DFT results

1. La2N (lanthanum nitride) [P-3m1]: WC cell volume V 75.73 Å³, number of formula units Z 1
2. intermetallic Ni5ZnAl2 [Pbam]: r2SCAN+rVV10 unit cell volume (16 atoms) 178.7 Å³
3. VRbCsF2Br4 [I-4m2]: DFT (r2SCAN) conventional cell volume 568.2 Å³, number of formula units Z 2, volume per atom 31.56 Å³
4. 1T-HfSe2 [P-3m1]: optB88-vdW unit cell volume 77.23 Å³, number of formula units Z 1
5. Mg2Ge2PSbAs2 [C2]: hybrid DFT (HSE06) volume of the unit cell (16 atoms) 406.0 Å³, volume per atom 25.38 Å³
6. ZnAg2GeTe4 [I-4]: r2SCAN+rVV10 unit cell volume 479.4 Å³, number of formula units Z 2
7. Ag2MnSi (silver manganese silicide) [Fm-3m]: DFT-PBE unit-cell volume 261.0 Å³, number of atoms in the cell 16
8. Li4Rb4TeSe3 [I4mm]: DFT-PBEsol volume of the conventional unit cell (24 atoms) 652.7 Å³, volume per atom 27.20 Å³
9. intermetallic Au2Bi [P63/mmc]: DFT (r2SCAN) unit cell volume (6 atoms) 131.6 Å³
10. Bi2Sn2O5 (bismuth tin oxide) [P21/c]: r2SCAN+rVV10 unit cell volume (Z = 8) 1147 Å³
11. MnFe2Ni3 [P2/m]: PET-OMat-S (machine-learned potential) unit cell volume (6 atoms) 68.46 Å³
12. B5N4Sb [I-4]: DFT (LDA) unit cell volume 153.8 Å³, number of formula units Z 2